When the point defect Cu_Li in C1 Cu1 Li1 O3 in P2_1/c is calculated with r2SCAN with HSE06 band edges, the zero-phonon line energy E_ZPL for capture of a hole by the defect with charge -2 is 2.08 eV, the classical activation energy for non-radiative capture of a hole by the defect with charge -2 is 0.28 eV and the luminescence band maximum for radiative capture of a hole by the defect with charge -2 is 1.07 eV.

When Co on Ta's site in Ta3N5 in Cmcm (site 4c at 0 0.2 0.25) is calculated with r2SCAN with HSE06 band edges (remark: further charges may be stable), the zero-phonon line energy E_ZPL for capture of an electron by the defect with charge -1 is 1.29 eV, the reorganization energy for electron capture by the q = -1 defect is 0.61 eV, the average phonon energy ⟨ħω⟩ for electron trapping at a defect of charge -1 is 64 meV, the lower limit of the Huang-Rhys parameter for electron capture at q = -1 is 9.4, the classical barrier height E_b for radiationless electron capture at defect charge -1 is 0.19 eV and the emission peak energy for radiative electron capture in charge state -1 is 0.68 eV.

When the point defect V_P in chalcopyrite BeGeP2 is calculated with r2SCAN with HSE06 band edges, the zero-phonon line energy E_ZPL for capture of an electron by the defect with charge +1 is 1.07 eV, the reorganization energy for electron capture by the q = +1 defect is 0.23 eV, the average phonon energy ⟨ħω⟩ for electron trapping at a defect of charge +1 is 34 meV, the lower limit of the Huang-Rhys parameter for electron capture at q = +1 is 6.8, the classical barrier height E_b for radiationless electron capture at defect charge +1 is 0.78 eV and the emission peak energy for radiative electron capture in charge state +1 is 0.85 eV.

When Sn vacancy in Ag2CdSnSe2S2 in Fmm2 is calculated with r2SCAN+rVV10 with HSE06 band edges, the zero-phonon line energy E_ZPL for capture of an electron by the defect with charge +2 is 0.58 eV, the reorganization energy for electron capture by the q = +2 defect is 0.49 eV, the average phonon energy ⟨ħω⟩ for electron trapping at a defect of charge +2 is 24 meV, the lower limit of the Huang-Rhys parameter for electron capture at q = +2 is 20.7 and the classical barrier height E_b for radiationless electron capture at defect charge +2 is 0.00 eV.

We ran r2SCAN with HSE06 band edges on the point defect V_Cd in Ag2 Cd1 S2 Se2 Si1 in C2 and found that its zero-phonon line energy E_ZPL for capture of an electron by the defect with charge 0 is 1.07 eV, its reorganization energy for electron capture by the q = 0 defect is 1.67 eV, its average phonon energy ⟨ħω⟩ for electron trapping at a defect of charge 0 is 19 meV, its lower limit of the Huang-Rhys parameter for electron capture at q = 0 is 86.4 and its classical barrier height E_b for radiationless electron capture at defect charge 0 is 0.05 eV.

When Sr on B's site in h-BN in P63/mmc is calculated with HSE06 hybrid DFT, the zero-phonon line energy E_ZPL for capture of an electron by the defect with charge 0 is 3.11 eV and the FWHM at 300 K of the luminescence from electron capture by a centre of charge 0 is 0.67 eV.

When the point defect Ti_i in ferroelectric LiNbO3 in R3c is calculated with HSE06 hybrid DFT, the zero-phonon line energy E_ZPL for capture of a hole by the defect with charge +3 is 3.73 eV, the lattice relaxation energy for hole capture by the +3 charge state is 1.22 eV, the mean phonon energy ħω for hole capture at q = +3 is 76 meV, the lower-bound estimate of the Huang–Rhys parameter S for hole trapping in charge state +3 is 16.0, the classical activation energy for non-radiative capture of a hole by the defect with charge +3 is 1.28 eV and the luminescence band maximum for radiative capture of a hole by the defect with charge +3 is 2.51 eV.

When a substitutional vanadium impurity at the Ca site in cubic CaF2 is calculated with HSE06 hybrid DFT, the zero-phonon line energy E_ZPL for capture of a hole by the defect with charge 0 is 5.46 eV, the lattice relaxation energy for hole capture by the 0 charge state is 2.12 eV, the mean phonon energy ħω for hole capture at q = 0 is 45 meV, the lower-bound estimate of the Huang–Rhys parameter S for hole trapping in charge state 0 is 47.4, the classical activation energy for non-radiative capture of a hole by the defect with charge 0 is 1.32 eV and the luminescence band maximum for radiative capture of a hole by the defect with charge 0 is 3.34 eV.

When the point defect F_O in beta-RbSmMo2O8 (8d site (0.24, 0.41, 0.68)) is calculated with r2SCAN with HSE06 band edges, the zero-phonon line energy E_ZPL for capture of a hole by the defect with charge 0 is 3.83 eV, the lattice relaxation energy for hole capture by the 0 charge state is 1.52 eV, the mean phonon energy ħω for hole capture at q = 0 is 59 meV, the classical activation energy for non-radiative capture of a hole by the defect with charge 0 is 0.87 eV, the luminescence band maximum for radiative capture of a hole by the defect with charge 0 is 2.31 eV and the PL FWHM (300 K, hole capture, initial charge 0) is 0.78 eV.

When the point defect N_O in Ba1 O5 Ti2 in Pnma (direct coordinates 0.33 0.25 0.07, Wyckoff symbol 4c) is calculated with r2SCAN with HSE06 band edges (remark: further charges may be stable), the zero-phonon line energy E_ZPL for capture of an electron by the defect with charge 0 is 2.54 eV, the reorganization energy for electron capture by the q = 0 defect is 1.10 eV, the average phonon energy ⟨ħω⟩ for electron trapping at a defect of charge 0 is 66 meV, the lower limit of the Huang-Rhys parameter for electron capture at q = 0 is 16.8, the classical barrier height E_b for radiationless electron capture at defect charge 0 is 0.47 eV and the emission peak energy for radiative electron capture in charge state 0 is 1.44 eV.

When the point defect Nd_Ca in β-Ca2SiO4 in P2_1/c (Wyckoff position 4e at (0.02, 0.0, 0.3)) is calculated with r2SCAN with HSE06 band edges, the zero-phonon line energy E_ZPL for capture of a hole by the defect with charge 0 is 5.75 eV, the lattice relaxation energy for hole capture by the 0 charge state is 1.35 eV, the mean phonon energy ħω for hole capture at q = 0 is 66 meV, the lower-bound estimate of the Huang–Rhys parameter S for hole trapping in charge state 0 is 20.4, the classical activation energy for non-radiative capture of a hole by the defect with charge 0 is 3.59 eV and the luminescence band maximum for radiative capture of a hole by the defect with charge 0 is 4.40 eV.

We ran r2SCAN with HSE06 band edges on the point defect Sc_Mg in Al1 Cu1 Mg2 Se4 in I-42m (remark: further charges may be stable) and found that its zero-phonon line energy E_ZPL for capture of a hole by the defect with charge 0 is 1.94 eV, its lattice relaxation energy for hole capture by the 0 charge state is 0.24 eV, its mean phonon energy ħω for hole capture at q = 0 is 34 meV, its lower-bound estimate of the Huang–Rhys parameter S for hole trapping in charge state 0 is 7.0, its classical activation energy for non-radiative capture of a hole by the defect with charge 0 is 3.05 eV and its luminescence band maximum for radiative capture of a hole by the defect with charge 0 is 1.70 eV.

We ran DD-RSH-CAM on the point defect P_S in 1T-HfS2 in P-3m1 and found that its zero-phonon line energy E_ZPL for capture of an electron by the defect with charge 0 is 1.38 eV, its reorganization energy for electron capture by the q = 0 defect is 0.50 eV, its average phonon energy ⟨ħω⟩ for electron trapping at a defect of charge 0 is 27 meV, its lower limit of the Huang-Rhys parameter for electron capture at q = 0 is 18.8, its classical barrier height E_b for radiationless electron capture at defect charge 0 is 0.39 eV and its emission peak energy for radiative electron capture in charge state 0 is 0.88 eV.

When the point defect F_O in O2 Si1 in I-42d is calculated with r2SCAN with HSE06 band edges (remark: further charges may be stable), the zero-phonon line energy E_ZPL for capture of a hole by the defect with charge -1 is 5.20 eV, the lattice relaxation energy for hole capture by the -1 charge state is 3.05 eV, the luminescence band maximum for radiative capture of a hole by the defect with charge -1 is 2.15 eV and the PL FWHM (300 K, hole capture, initial charge -1) is 1.08 eV.

We ran HSE06 hybrid DFT on the point defect S_i in 4H-ZnS and found that its zero-phonon line energy E_ZPL for capture of an electron by the defect with charge +1 is 2.79 eV, its reorganization energy for electron capture by the q = +1 defect is 0.52 eV, its average phonon energy ⟨ħω⟩ for electron trapping at a defect of charge +1 is 38 meV, its classical barrier height E_b for radiationless electron capture at defect charge +1 is 2.49 eV, its emission peak energy for radiative electron capture in charge state +1 is 2.28 eV and its FWHM at 300 K of the luminescence from electron capture by a centre of charge +1 is 0.42 eV.

When interstitial V in scheelite-type ScVO4 in I41/a is calculated with r2SCAN with HSE06 band edges (remark: further charges may be stable), the zero-phonon line energy E_ZPL for capture of an electron by the defect with charge +5 is 2.14 eV, the reorganization energy for electron capture by the q = +5 defect is 0.70 eV, the average phonon energy ⟨ħω⟩ for electron trapping at a defect of charge +5 is 30 meV, the classical barrier height E_b for radiationless electron capture at defect charge +5 is 0.75 eV, the emission peak energy for radiative electron capture in charge state +5 is 1.44 eV and the FWHM at 300 K of the luminescence from electron capture by a centre of charge +5 is 0.47 eV.

When Se on Hg's site in defect chalcopyrite HgAl2Se4 in I-4 is calculated with r2SCAN with HSE06 band edges, the zero-phonon line energy E_ZPL for capture of an electron by the defect with charge +1 is 1.58 eV, the reorganization energy for electron capture by the q = +1 defect is 0.43 eV, the average phonon energy ⟨ħω⟩ for electron trapping at a defect of charge +1 is 30 meV, the lower limit of the Huang-Rhys parameter for electron capture at q = +1 is 14.4, the classical barrier height E_b for radiationless electron capture at defect charge +1 is 0.78 eV and the emission peak energy for radiative electron capture in charge state +1 is 1.15 eV.

We ran r2SCAN+rVV10 with HSE06 band edges on the point defect I_Se in Ba1 Se3 in P-42_1m (Wyckoff position 4e at (0.19, 0.69, 0.48)) and found that its zero-phonon line energy E_ZPL for capture of a hole by the defect with charge 0 is 0.97 eV, its lattice relaxation energy for hole capture by the 0 charge state is 0.45 eV, its mean phonon energy ħω for hole capture at q = 0 is 12 meV, its lower-bound estimate of the Huang–Rhys parameter S for hole trapping in charge state 0 is 37.3, its classical activation energy for non-radiative capture of a hole by the defect with charge 0 is 0.15 eV and its luminescence band maximum for radiative capture of a hole by the defect with charge 0 is 0.52 eV.

When the point defect O_i in Ca2 O3 Zn1 in Cmc2_1 is calculated with r2SCAN with HSE06 band edges, the zero-phonon line energy E_ZPL for capture of a hole by the defect with charge -2 is 2.37 eV, the lattice relaxation energy for hole capture by the -2 charge state is 0.85 eV, the mean phonon energy ħω for hole capture at q = -2 is 44 meV, the lower-bound estimate of the Huang–Rhys parameter S for hole trapping in charge state -2 is 19.5, the classical activation energy for non-radiative capture of a hole by the defect with charge -2 is 0.67 eV and the luminescence band maximum for radiative capture of a hole by the defect with charge -2 is 1.51 eV.

When the point defect Hf_Mg in Mg1 O1 is calculated with DD-RSH-CAM, the zero-phonon line energy E_ZPL for capture of a hole by the defect with charge +1 is 6.92 eV, the lattice relaxation energy for hole capture by the +1 charge state is 1.39 eV, the mean phonon energy ħω for hole capture at q = +1 is 82 meV, the lower-bound estimate of the Huang–Rhys parameter S for hole trapping in charge state +1 is 16.9, the classical activation energy for non-radiative capture of a hole by the defect with charge +1 is 5.49 eV and the luminescence band maximum for radiative capture of a hole by the defect with charge +1 is 5.53 eV.

We ran r2SCAN with HSE06 band edges on the point defect Ga_Cu in delafossite CuGaO2 in R-3m (remark: further charges may be stable) and found that its zero-phonon line energy E_ZPL for capture of a hole by the defect with charge 0 is 1.31 eV, its lattice relaxation energy for hole capture by the 0 charge state is 0.33 eV, its mean phonon energy ħω for hole capture at q = 0 is 59 meV, its lower-bound estimate of the Huang–Rhys parameter S for hole trapping in charge state 0 is 5.5, its classical activation energy for non-radiative capture of a hole by the defect with charge 0 is 0.74 eV and its luminescence band maximum for radiative capture of a hole by the defect with charge 0 is 0.98 eV.

We ran r2SCAN with HSE06 band edges on F on O's site in BaAl2O(BO3)2 in R32 (site 3b at 0 0 0.5) and found that its zero-phonon line energy E_ZPL for capture of a hole by the defect with charge -1 is 5.32 eV, its lattice relaxation energy for hole capture by the -1 charge state is 1.82 eV, its mean phonon energy ħω for hole capture at q = -1 is 68 meV, its lower-bound estimate of the Huang–Rhys parameter S for hole trapping in charge state -1 is 26.8, its classical activation energy for non-radiative capture of a hole by the defect with charge -1 is 1.68 eV and its luminescence band maximum for radiative capture of a hole by the defect with charge -1 is 3.50 eV.

We ran r2SCAN+rVV10 with HSE06 band edges on the point defect Sb_i in wurtzite AlSb and found that its zero-phonon line energy E_ZPL for capture of a hole by the defect with charge -1 is 0.85 eV, its lattice relaxation energy for hole capture by the -1 charge state is 0.15 eV, its mean phonon energy ħω for hole capture at q = -1 is 23 meV, its lower-bound estimate of the Huang–Rhys parameter S for hole trapping in charge state -1 is 6.6, its classical activation energy for non-radiative capture of a hole by the defect with charge -1 is 0.79 eV and its luminescence band maximum for radiative capture of a hole by the defect with charge -1 is 0.70 eV.

When the point defect O_i in 2H-CuAlO2 in P6_3/mmc is calculated with r2SCAN with HSE06 band edges (remark: further charges may be stable), the zero-phonon line energy E_ZPL for capture of a hole by the defect with charge -1 is 2.11 eV, the lattice relaxation energy for hole capture by the -1 charge state is 0.50 eV, the mean phonon energy ħω for hole capture at q = -1 is 54 meV, the lower-bound estimate of the Huang–Rhys parameter S for hole trapping in charge state -1 is 9.3, the classical activation energy for non-radiative capture of a hole by the defect with charge -1 is 1.29 eV and the luminescence band maximum for radiative capture of a hole by the defect with charge -1 is 1.61 eV.

We ran r2SCAN with HSE06 band edges on the point defect V_Ca in Al2 Ca1 O4 in P2_1/m and found that its zero-phonon line energy E_ZPL for capture of an electron by the defect with charge -1 is 5.04 eV, its reorganization energy for electron capture by the q = -1 defect is 1.27 eV, its average phonon energy ⟨ħω⟩ for electron trapping at a defect of charge -1 is 72 meV, its lower limit of the Huang-Rhys parameter for electron capture at q = -1 is 17.7, its classical barrier height E_b for radiationless electron capture at defect charge -1 is 2.80 eV and its emission peak energy for radiative electron capture in charge state -1 is 3.77 eV.

We ran r2SCAN with HSE06 band edges on the point defect V_Hf in ordered Sr0.75Ca0.25HfO3 in Pm (direct coordinates 0.49 0.25 0.97, Wyckoff symbol 2c) and found that its zero-phonon line energy E_ZPL for capture of an electron by the defect with charge 0 is 3.82 eV and its reorganization energy for electron capture by the q = 0 defect is 3.29 eV.

When the point defect Sn_Ga in Ga3 Os1 in P4_2/mnm (Wyckoff position 8j (0.35, 0.35, 0.27)) is calculated with r2SCAN with HSE06 band edges (remark: further charges may be stable), the zero-phonon line energy E_ZPL for capture of a hole by the defect with charge -1 is 0.85 eV, the lattice relaxation energy for hole capture by the -1 charge state is 0.34 eV, the mean phonon energy ħω for hole capture at q = -1 is 17 meV, the lower-bound estimate of the Huang–Rhys parameter S for hole trapping in charge state -1 is 20.6, the classical activation energy for non-radiative capture of a hole by the defect with charge -1 is 0.19 eV and the luminescence band maximum for radiative capture of a hole by the defect with charge -1 is 0.51 eV.

When the point defect N_Zn in wurtsalt ZnZrN2 in P3m1 is calculated with r2SCAN with HSE06 band edges, the zero-phonon line energy E_ZPL for capture of a hole by the defect with charge +2 is 1.72 eV, the lattice relaxation energy for hole capture by the +2 charge state is 1.36 eV, the mean phonon energy ħω for hole capture at q = +2 is 66 meV and the lower-bound estimate of the Huang–Rhys parameter S for hole trapping in charge state +2 is 20.5.

When Ho vacancy in HoTaO4 in C2/c is calculated with r2SCAN with HSE06 band edges, the zero-phonon line energy E_ZPL for capture of an electron by the defect with charge -2 is 4.35 eV, the reorganization energy for electron capture by the q = -2 defect is 1.40 eV, the average phonon energy ⟨ħω⟩ for electron trapping at a defect of charge -2 is 45 meV, the lower limit of the Huang-Rhys parameter for electron capture at q = -2 is 31.0, the classical barrier height E_b for radiationless electron capture at defect charge -2 is 1.56 eV and the emission peak energy for radiative electron capture in charge state -2 is 2.95 eV.

We ran HSE06 hybrid DFT on Ga vacancy in luzonite Ga3AlAs4 in P-43m and found that its zero-phonon line energy E_ZPL for capture of an electron by the defect with charge -1 is 0.90 eV, its reorganization energy for electron capture by the q = -1 defect is 0.24 eV, its average phonon energy ⟨ħω⟩ for electron trapping at a defect of charge -1 is 23 meV and its emission peak energy for radiative electron capture in charge state -1 is 0.66 eV.

When the point defect As_Zn in O1 Zn1 is calculated with r2SCAN with HSE06 band edges (remark: further charges may be stable), the zero-phonon line energy E_ZPL for capture of a hole by the defect with charge +1 is 1.40 eV, the lattice relaxation energy for hole capture by the +1 charge state is 0.87 eV, the mean phonon energy ħω for hole capture at q = +1 is 51 meV, the lower-bound estimate of the Huang–Rhys parameter S for hole trapping in charge state +1 is 17.2 and the classical activation energy for non-radiative capture of a hole by the defect with charge +1 is 0.08 eV.

When the point defect Bi_i in Au3 Bi4 La3 in I-43d is calculated with r2SCAN+rVV10 with HSE06 band edges, the zero-phonon line energy E_ZPL for capture of a hole by the defect with charge +1 is 0.42 eV, the lattice relaxation energy for hole capture by the +1 charge state is 0.11 eV, the luminescence band maximum for radiative capture of a hole by the defect with charge +1 is 0.31 eV and the PL FWHM (300 K, hole capture, initial charge +1) is 0.18 eV.